Calculated properties

r2SCAN, Reuss's bound at 300 K gives Be2Al6O11 [P-1] a r2SCAN Reuss-averaged bulk modulus at 300 K of 216.5 GPa.